First-principles data

Formula; Symmetry; Method; Remark; Result
tantalum carbosulfide (Ta₂CS₂); P3̄c1; r2SCAN+rVV10; -; "cell volume V (70 atoms) 1149 Å³; volume per atom 16.41 Å³"
SrZnGe; P63/mmc; r2SCAN; -; "cell volume V 146.6 Å³; number of formula units Z 2"
ZrTi₃Si₃Ge; Pm; PBE; -; "cell volume V 129.0 Å³; number of formula units Z 1"
CdB₁₄As₄P₁₂; P4̄2m; PBEsol; -; "cell volume V 406.1 Å³; number of formula units Z 1"
GeBi₂S₂Te₂; I4̄m2; PET-OMat-S (machine-learned potential); -; "cell volume V 399.8 Å³; number of formula units Z 2"
AcTh2H6; I4/mmm; r2SCAN+rVV10; -; cell volume V (Z = 2) 262.4 Å³
NbV3W2; P3m1; r2SCAN; -; "cell volume V 89.48 Å³; number of formula units Z 1"
CsBaSrLaMg8Al8N16; I-4; r2SCAN; -; cell volume V (72 atoms) 918.0 Å³
rhombohedral barium cyanamide; -; r2SCAN; -; cell volume V (hexagonal axes, 72 atoms) 1444 Å³
Fe2IrRh3Pt3; Cm; MACE-MPA-0 (machine-learned potential); not the ground state; "cell volume V (Z = 2) 257.9 Å³; volume per atom 14.33 Å³"
Au₉ZnGa₂ intermetallic; P4/mmm; PBEsol; -; "cell volume V 201.0 Å³; number of atoms in the cell 12; volume per atom 16.75 Å³"
GaPN2O; Cm; revPBE; -; "cell volume V 249.1 Å³; number of formula units Z 4; volume per atom 12.45 Å³"
rhombohedral antimony telluride; -; r2SCAN; -; "cell volume V (hexagonal axes) 521.4 Å³; number of formula units Z 3; volume per atom 34.76 Å³"
MgCoGe₂N₄; Cm; PBE; -; cell volume V (16 atoms) 215.4 Å³
NbPtNi₄ intermetallic; F4̄3m; SevenNet-0 (machine-learned potential); -; cell volume V (Z = 4) 299.7 Å³
PtCu intermetallic; Pm3̄m; CHGNet 0.3.0 (machine-learned potential); -; "cell volume V 27.64 Å³; number of atoms in the cell 2"
VSn₂ intermetallic; I4/mcm; PBEsol; -; "cell volume V 235.4 Å³; number of atoms in the cell 12"
Ag2PdP2O7; C2/c; PET-OMat-S (machine-learned potential); -; cell volume V (48 atoms) 696.4 Å³
Ti3CN2; P-3m1; PBE; -; "cell volume V 58.73 Å³; number of atoms in the cell 6; volume per atom 9.788 Å³"
strontium tantalum molybdenum oxide (Sr₂TaMoO₆); I4/m; r2SCAN+U; -; cell volume V (Z = 2) 262.8 Å³
LiHgSBr; P3m1; LDA; -; "cell volume V 97.41 Å³; number of atoms in the cell 4"
TmMg₃ intermetallic; Pm3̄m; PBEsol; -; cell volume V (Z = 1) 101.7 Å³
BiAsO4; I41/amd; AM05; -; "cell volume V 348.7 Å³; number of formula units Z 4"
lead tin titanium oxide (Pb₂SnTiO₆); P4mm; PBE; -; cell volume V (10 atoms) 138.4 Å³
FeNi7B4; Cmm2; PET-OMat-S (machine-learned potential); -; cell volume V (Z = 2) 210.4 Å³
lithium copper sulfide (LiCuS); P4̄2m; PBEsol; -; cell volume V (12 atoms) 166.5 Å³
Cs₃AsS₃; P2₁3; HSEsol; -; cell volume V (28 atoms) 1039 Å³
C₃I₃N₃; R3̄c; PET-OMat-S+D3(BJ) (machine-learned potential); -; "cell volume V (hexagonal axes) 1124 Å³; number of atoms in the cell 54"
Zr₅Zn₃ intermetallic; P6₃/mcm; PBE; -; "cell volume V 318.4 Å³; number of atoms in the cell 16"
yttrium copper carbide (YCuC); P4₂/mmc; r2SCAN; -; cell volume V (6 atoms) 94.80 Å³
CdGa₂SiAs₄; I4̄2m; HSE06; -; "cell volume V 375.1 Å³; number of formula units Z 2"
Rb₃K₂CuAsP; R3m; HSE06; -; "cell volume V (hexagonal axes) 777.4 Å³; number of formula units Z 3; volume per atom 32.39 Å³"